HSE06 run on PbHg3Te4 in P-43m finished: unit-cell volume (Z = 1) = 308.2 Å³